[r2SCAN] Ca2Pt2Al3Sn intermetallic [Cm, No. 8]: dNN(Pt–Al) = 2.51 Å, dNN(Pt–Sn) = 2.72 Å, dNN(Ca–Pt) = 2.89 Å